Computed values

At the r²SCAN+rVV10 level, orthorhombic Y₂CdSe₄ [#74] shows a total spin moment of 0.00 μB/formula unit.

According to r²SCAN+rVV10, chalcopyrite magnesium silicon diphosphide [#122] has a total spin moment per formula unit of 0.00 μB.

At the DFT-PBEsol level, perovskite-type Mn4C [Pm-3m] (remark: doubtful) shows a total spin moment per formula unit of 0.16 μB.

According to PW91, rutile vanadium(IV) oxide has a total spin moment of 1.00 μB per formula unit.

According to DFT-r2SCAN, rhombohedral Ti₄CrCo₁₀Ge₅ [#166] has a net magnetic moment of 12.0 μB/formula unit.

According to r²SCAN+rVV10, ZnSO4·H2O [C2/c] has a total spin moment per formula unit of 0.00 μB.

At the DFT-r2SCAN level, orthorhombic Ta₂BBi [#63] shows a magnetic moment per formula unit of 0.00 μB.

At the DFT-r2SCAN level, tetragonal Nb₅Pd₄As₄ [#87] shows a total spin moment per formula unit of 0.00 μB.